{"compound": "hcp Zn", "space_group": "P6_3/mmc", "method": "DFT-r2SCAN", "distance between nearest zinc atoms [Å]": 2.62}
{"compound": "In7Sn2", "space_group": "P-31m", "method": "DFT-r2SCAN", "distance between nearest indium atoms [Å]": 3.33, "NN In–Sn separation [Å]": 3.35}
{"compound": "Ti5ZnSb2", "space_group": "I4/mcm", "method": "DFT-r2SCAN", "distance between nearest titanium atoms [Å]": 2.59, "distance between nearest zinc atoms [Å]": 2.59, "NN Ti–Zn separation [Å]": 2.73, "NN Ti–Sb separation [Å]": 2.74}
{"compound": "monoclinic KCuH2Se2O6Br", "space_group": "P2/c", "method": "DFT-r2SCAN", "NN H–O separation [Å]": 1.00, "NN Se–O separation [Å]": 1.71, "NN Cu–O separation [Å]": 1.96, "NN Cu–Br separation [Å]": 2.80, "NN K–O separation [Å]": 2.85}
{"compound": "orthorhombic francium americium iodide (FrAmI3)", "space_group": "Cmcm", "method": "r²SCAN+rVV10", "NN Am–I separation [Å]": 3.20, "NN Fr–I separation [Å]": 3.93}
{"compound": "Zr3Ru2Ir", "space_group": "P4/mmm", "method": "DFT-r2SCAN", "NN Zr–Ru separation [Å]": 2.82, "NN Zr–Ir separation [Å]": 2.83}
{"compound": "rhombohedral intermetallic Sc4Rh2Ag", "space_group": "R-3m", "method": "DFT-r2SCAN", "NN Sc–Rh separation [Å]": 2.71, "NN Sc–Ag separation [Å]": 2.87}
{"compound": "orthorhombic rubidium tungsten sulfide (Rb2WS4)", "space_group": "Pnma", "method": "r²SCAN+rVV10", "NN W–S separation [Å]": 2.18, "NN Rb–S separation [Å]": 3.26}
{"compound": "Mg3NiSi3", "space_group": "C2/m", "method": "DFT-r2SCAN", "NN Ni–Si separation [Å]": 2.31, "distance between nearest silicon atoms [Å]": 2.38, "NN Mg–Si separation [Å]": 2.68, "NN Mg–Ni separation [Å]": 2.73}
{"compound": "monoclinic VCaOSe2", "space_group": "C2/m", "method": "DFT-r2SCAN", "NN V–O separation [Å]": 1.80, "NN Ca–O separation [Å]": 2.33, "NN V–Se separation [Å]": 2.49}
{"compound": "tetragonal intermetallic Sc5Ni2Pt", "space_group": "I4/mcm", "method": "DFT-r2SCAN", "distance between nearest nickel atoms [Å]": 2.32, "NN Sc–Ni separation [Å]": 2.61, "NN Sc–Pt separation [Å]": 2.83}
{"compound": "monoclinic BeCe2SiC", "space_group": "P2_1/m", "method": "DFT-r2SCAN", "NN Be–C separation [Å]": 1.72, "NN Be–Si separation [Å]": 2.30, "NN Ce–C separation [Å]": 2.42}
{"compound": "hexagonal intermetallic BaLaAu4", "space_group": "P6/mmm", "method": "DFT-r2SCAN", "distance between nearest gold atoms [Å]": 2.77, "NN La–Au separation [Å]": 3.26, "NN Ba–Au separation [Å]": 3.59}
{"compound": "orthorhombic intermetallic Mg5Pd6Pt", "space_group": "Immm", "method": "DFT-r2SCAN", "NN Mg–Pd separation [Å]": 2.65, "NN Pd–Pt separation [Å]": 2.80}
{"compound": "orthorhombic manganese cobalt carbide (Mn8Co2C)", "space_group": "Pmmm", "method": "DFT-r2SCAN", "NN Mn–C separation [Å]": 2.02, "NN Mn–Co separation [Å]": 2.53, "distance between nearest manganese atoms [Å]": 2.53}
{"compound": "orthorhombic intermetallic Fe5IrAl6", "space_group": "Cmmm", "method": "DFT-r2SCAN", "NN Fe–Al separation [Å]": 2.54, "NN Ir–Al separation [Å]": 2.56}